formula & symmetry & functional & calculated smallest direct gap [eV] & calculated band gap including spin-orbit coupling [eV] & crystal density [g cm⁻³] & ΔE vs. competing phases [meV atom⁻¹] \\
\hline
orthorhombic Cu2GeSe2S & Imm2 & HSE & 0.20 & 0.18 & 5.21 & 35 \\